PBEsol predicts that Mg1 P1 (Fm3̄m) has a volume of the unit cell (8 atoms) of 147.8 Å³.

r2SCAN gives Hf3 Rh1 (Cmcm) a unit cell volume of 323.0 Å³ and a number of atoms in the cell of 16.

r2SCAN gives Ba1 Cd1 N12 (I4̄2m) a cell volume V of 669.8 Å³ and a number of atoms in the cell of 28.

r2SCAN+rVV10 predicts that MgMnVTe3 (P-6m2) has a unit cell volume (24 atoms) of 582.7 Å³ and a volume per atom of 24.28 Å³.

r2SCAN+rVV10 gives Na2 O9 Sn4 (P3̄c1) a unit-cell volume of 366.0 Å³, a number of formula units Z of 2 and a volume per atom of 12.20 Å³.

SevenNet-l3i5 (machine-learned potential) gives Ag1 Ni3 Sb1 Sn2 (Cm) a unit-cell volume (14 atoms) of 247.9 Å³.

SevenNet-0 (machine-learned potential) predicts that Sr2HfTiO6 (I4/m) has a unit-cell volume of 261.5 Å³ and a number of formula units Z of 2.

PBE gives Hf2 Pb1 Si1 (Pmn2₁) a volume of the conventional unit cell (8 atoms) of 169.8 Å³.